{"compound": "Eu2Y2Se5", "space_group": "C2/m", "method": "r²SCAN", "heat of formation [eV per atom]": -2.3}
{"compound": "Cr2Th3N6", "space_group": "I4/mmm", "method": "r²SCAN", "heat of formation [eV per atom]": -1.5}
{"compound": "Cd2In2O5", "space_group": "R3m", "method": "HSE06", "heat of formation [eV per atom]": -1.3}
{"compound": "ordered Cs0.2Na0.8Cl", "space_group": "Immm", "method": "r²SCAN", "heat of formation [eV per atom]": -2.0}
{"compound": "TiIrRhCd", "space_group": "F-43m", "method": "r²SCAN", "heat of formation [eV per atom]": -0.6}
{"compound": "CrRh4IrGa2", "space_group": "P4/mmm", "method": "r²SCAN", "heat of formation [eV per atom]": -0.4}
{"compound": "In4Ge", "space_group": "C2/m", "method": "r²SCAN", "heat of formation [eV per atom]": 0.1}
{"compound": "lorándite TlAsS2", "method": "r²SCAN+rVV10", "heat of formation [eV per atom]": -0.3}
{"compound": "ZrGe2O6", "space_group": "P-31m", "method": "PBEsol", "heat of formation [eV per atom]": -2.3}
{"compound": "YBi2O4F", "space_group": "P4/mmm", "method": "r²SCAN", "heat of formation [eV per atom]": -2.4}
{"compound": "SrScNpO6", "space_group": "P-31c", "method": "r²SCAN", "heat of formation [eV per atom]": -3.2}
{"compound": "GaVO4 (gallium vanadate)", "space_group": "Cmcm", "method": "HSE06", "heat of formation [eV per atom]": -2.2}
{"compound": "SnPtS4", "space_group": "Imma", "method": "LDA", "heat of formation [eV per atom]": -0.5}
{"compound": "TlScO3", "space_group": "R3c", "method": "r²SCAN", "heat of formation [eV per atom]": -2.3}
{"compound": "CsHg2Np3Cl12", "space_group": "C2/m", "method": "r²SCAN+U", "heat of formation [eV per atom]": -1.9}
{"compound": "LaIr2PdAl4", "space_group": "R-3m", "method": "r²SCAN", "heat of formation [eV per atom]": -0.9}
{"compound": "MgPS3F", "space_group": "R-3", "method": "r²SCAN+rVV10", "heat of formation [eV per atom]": -1.2}
{"compound": "CePd2In8", "space_group": "C2/m", "method": "PBEsol", "heat of formation [eV per atom]": -0.3}
{"compound": "SrSeO4 (strontium selenate)", "space_group": "P2_1/c", "experimental value": "formation enthalpy -1152.7 kJ/mol (single crystal, 298.15 K, derived via ionic enthalpies, possible systematic error, solution calorimetry and solubility)", "method": "r²SCAN+D3", "heat of formation [eV per atom]": -1.9}
{"compound": "Sr2CaPd", "space_group": "Pnma", "method": "r²SCAN", "heat of formation [eV per atom]": -0.4}
{"compound": "BiUVO6", "space_group": "P-31c", "method": "r²SCAN+U", "heat of formation [eV per atom]": -2.5}
{"compound": "AgHg2InSe2S2", "space_group": "P1", "method": "PET-OMat-S (machine-learned potential)", "heat of formation [eV per atom]": -0.3}
{"compound": "Ru3GaC", "space_group": "Pm-3m", "method": "PBEsol", "heat of formation [eV per atom]": 0.0}
{"compound": "HfPdAgAl", "space_group": "F-43m", "method": "LDA", "heat of formation [eV per atom]": -0.5}
{"compound": "A15 Ti3Ir", "space_group": "Pm-3n", "method": "revPBE", "heat of formation [eV per atom]": -0.6}
{"compound": "TiWB2", "space_group": "Amm2", "method": "r²SCAN", "heat of formation [eV per atom]": -0.8}
{"compound": "Tl5V2Cl12", "space_group": "P-1", "method": "r²SCAN+U+rVV10", "heat of formation [eV per atom]": -1.2}
{"compound": "Hg2ZnTe3", "space_group": "Cc", "method": "r²SCAN+rVV10", "heat of formation [eV per atom]": -0.3}
{"compound": "CrSbTe", "space_group": "P2_13", "method": "r²SCAN", "heat of formation [eV per atom]": -0.3}
{"compound": "Cd3Hg2ZnS6", "space_group": "P3m1", "method": "r²SCAN+SOC", "heat of formation [eV per atom]": -0.6}
{"compound": "NaLi2PSe4", "space_group": "I-42m", "method": "r²SCAN", "heat of formation [eV per atom]": -0.9}
{"compound": "YRu2SiP", "space_group": "I4mm", "method": "r²SCAN", "heat of formation [eV per atom]": -1.1}